Simulation summary

compound; space group; functional; result
Sc6As2S; C2/m; PET-OMAD-S (machine-learned potential); unit cell volume (18 atoms) 354.9 Å³
Ti3PtC2; P63/mmc; r²SCAN; "unit cell volume (12 atoms) 145.6 Å³; volume per atom 12.13 Å³"
AcAt3; P63/m; r²SCAN; "conventional cell volume 375.2 Å³; number of formula units Z 2"
InCl3; C2/m; HSE06; "unit cell volume (Z = 4) 501.4 Å³; volume per atom 31.34 Å³"
Ca6Au5P7; P-62m; r²SCAN; unit cell volume (18 atoms) 375.1 Å³
KAg2AcCl6; P-1; r2SCAN+rVV10; "volume of the unit cell 488.2 Å³; number of formula units Z 2; volume per atom 24.41 Å³"
MgBiSb2; R-3m; r2SCAN+rVV10; "cell volume V (hexagonal axes) 342.4 Å³; number of formula units Z 3"
1T'''-MoS2; -; r2SCAN+rVV10; "cell volume (Z = 3) 166.4 Å³; volume per atom 18.49 Å³"
Zr3C; P6322; GGA-PBE; cell volume V (Z = 2) 152.5 Å³
SnWS4; P-6m2; rVV10; unit cell volume (Z = 1) 124.8 Å³
Sr2NiSi3; P-62m; SevenNet-l3i5 (machine-learned potential); volume of the conventional unit cell (Z = 3) 397.7 Å³
wurtzite CoO; P63mc; HSE06; "unit cell volume 47.64 Å³; number of atoms in the cell 4"